{"formula": "Ag1 La2 Ni3 Sn4", "sg": "P-4m2, #115", "xc": "r²SCAN", "principal component of the electric field gradient at the lanthanum site [×10²¹ V/m²]": 4.18, "La-site field-gradient asymmetry parameter": 0.30, "absolute value of the nuclear quadrupole coupling constant of lanthanum [MHz]": 20.8, "highest nuclear quadrupole resonance frequency of lanthanum [MHz]": 4.43, "principal component of the electric field gradient at the silver site [×10²¹ V/m²]": -1.29, "Ag-site field-gradient asymmetry parameter": 0.00}
{"formula": "Ag1 Cu2 Se3", "sg": "Cc, #9", "xc": "r²SCAN", "mean atomic volume [Å³/atom]": 21.8}
{"formula": "quadruple perovskite BiMn7O12", "sg": "Cm, #8", "case": "neutral Mn vacancy (site 3 of 5), 40 atoms per supercell", "xc": "LDA", "electronic DOS in a window of about ±0.4 eV centered on the Fermi energy [states/eV per atom]": 0.213, "electron spin polarization in an energy window around E_F [%]": 89.20, "net μ_spin per cell [μB]": 48.99, "largest local spin magnetic moment μ_spin [μB]": 4.064}
{"formula": "Ca3Zn11", "sg": "Immm", "xc": "r²SCAN", "volume-normalized absorption cross section of a small nanosphere in water (400–700 nm) [μm²/μm³]": 15, "volume-normalized absorption cross section of a small nanosphere in water (700–1350 nm) [μm²/μm³]": 3.3}